Computed values

With HSE06 + spin-orbit coupling, we obtain for holes in YAl3C3 (space group P6_3/mmc, hexagonal) a Seebeck coefficient at 300 K (doping 1e+18 per cm³) of 405 μV/K, a Seebeck coefficient at 300 K (doping 1e+19 per cm³) of 214 μV/K and a Seebeck coefficient at 300 K (doping 1e+20 per cm³) of 70 μV/K.
Calculations on electrons in TmVO4 (thulium vanadate) (space group I4_1/amd, tetragonal) with HSE06 hybrid DFT yield a Seebeck coefficient at 300 K (doping 1e+18 per cm³) of -510 μV/K, a Seebeck coefficient at 300 K (doping 1e+19 per cm³) of -314 μV/K, a Seebeck coefficient at 300 K (doping 1e+20 per cm³) of -136 μV/K and a Seebeck coefficient at 300 K (doping 1e+21 per cm³) of -36 μV/K.
With r2SCAN + spin-orbit coupling, we obtain for holes in Sr4SbPO (space group I4mm, tetragonal) a Seebeck coefficient at 300 K (doping 1e+18 per cm³) of 486 μV/K, a Seebeck coefficient at 300 K (doping 1e+19 per cm³) of 289 μV/K, a Seebeck coefficient at 300 K (doping 1e+20 per cm³) of 109 μV/K and a Seebeck coefficient at 300 K (doping 1e+21 per cm³) of 37 μV/K.
With HSE06 + spin-orbit coupling, we obtain for electrons in Sr2LaGaO5 (space group Fmmm, orthorhombic) a Seebeck coefficient at 300 K (doping 1e+18 per cm³) of -611 μV/K, a Seebeck coefficient at 300 K (doping 1e+19 per cm³) of -414 μV/K, a Seebeck coefficient at 300 K (doping 1e+20 per cm³) of -233 μV/K and a Seebeck coefficient at 300 K (doping 1e+21 per cm³) of -78 μV/K.
Calculations on holes in wurtzite beryllium telluride with r2SCAN + spin-orbit coupling yield a Seebeck coefficient at 300 K (doping 1e+18 per cm³) of 373 μV/K, a Seebeck coefficient at 300 K (doping 1e+19 per cm³) of 190 μV/K and a Seebeck coefficient at 300 K (doping 1e+20 per cm³) of 84 μV/K.
Calculations on holes in CaCuSb (space group P63/mmc) with r2SCAN + spin-orbit coupling (remark: The undoped crystal's own electrons and holes change the coefficient by 10 μV/K or more up to 10¹⁹ per cm³ at 300 K, up to 10²⁰ at 600 K and up to 10²⁰ at 900 K, and the second set's often at heavier doping and lower temperature too. Those values, of which some even have their sign reversed, hang on the overlap, and on giving electrons and holes the same relaxation time. r2SCAN can close a real gap. HSE06 gives these bands a gap of 0.11 eV) yield a Seebeck coefficient at 300 K (doping 1e+18 per cm³) of -41 μV/K, a Seebeck coefficient at 300 K (doping 1e+19 per cm³) of -23 μV/K and a Seebeck coefficient at 300 K (doping 1e+20 per cm³) of 41 μV/K.
With r2SCAN + spin-orbit coupling, we obtain for electrons in BaSmCuS3 (space group Cmcm, orthorhombic) a Seebeck coefficient at 300 K (doping 1e+18 per cm³) of -440 μV/K, a Seebeck coefficient at 300 K (doping 1e+19 per cm³) of -246 μV/K and a Seebeck coefficient at 300 K (doping 1e+20 per cm³) of -88 μV/K.
With r2SCAN + spin-orbit coupling, we obtain for holes in Y2Ti2O5S2 (YTOS) (space group I4/mmm, tetragonal) (remark: The undoped crystal's own electrons and holes change the coefficient by 10 μV/K or more up to 10¹⁸ per cm³ at 900 K, and the second set's often at heavier doping and lower temperature too. Those values hang on the gap, and on giving electrons and holes the same relaxation time. r2SCAN usually makes a gap too narrow. HSE06 gives these bands a gap of 1.91 eV) a Seebeck coefficient at 300 K (doping 1e+18 per cm³) of 513 μV/K, a Seebeck coefficient at 300 K (doping 1e+19 per cm³) of 317 μV/K, a Seebeck coefficient at 300 K (doping 1e+20 per cm³) of 140 μV/K and a Seebeck coefficient at 300 K (doping 1e+21 per cm³) of 55 μV/K.
Calculations on electrons in Lu2Ta2O7 (space group Fd-3m) with HSE06 + spin-orbit coupling yield a Seebeck coefficient at 300 K (doping 1e+18 per cm³) of 40 μV/K, a Seebeck coefficient at 300 K (doping 1e+19 per cm³) of 33 μV/K, a Seebeck coefficient at 300 K (doping 1e+20 per cm³) of -52 μV/K and a Seebeck coefficient at 300 K (doping 1e+21 per cm³) of -58 μV/K.
With HSE06 + spin-orbit coupling, we obtain for electrons in Bi4SnTe7 (space group P-3m1, trigonal) a Seebeck coefficient at 300 K (doping 1e+18 per cm³) of 34 μV/K, a Seebeck coefficient at 300 K (doping 1e+19 per cm³) of -114 μV/K and a Seebeck coefficient at 300 K (doping 1e+20 per cm³) of -56 μV/K.
With HSE06 + spin-orbit coupling, we obtain for holes in TaN (tantalum nitride) (space group I4_1md, tetragonal) a Seebeck coefficient at 300 K (doping 1e+18 per cm³) of 325 μV/K, a Seebeck coefficient at 300 K (doping 1e+19 per cm³) of 147 μV/K and a Seebeck coefficient at 300 K (doping 1e+20 per cm³) of 43 μV/K.
With r2SCAN + spin-orbit coupling, we obtain for electrons in Cs2H6TeO6Cl2 (space group P2_1/c, monoclinic) a Seebeck coefficient at 300 K (doping 1e+18 per cm³) of -475 μV/K, a Seebeck coefficient at 300 K (doping 1e+19 per cm³) of -281 μV/K and a Seebeck coefficient at 300 K (doping 1e+20 per cm³) of -114 μV/K.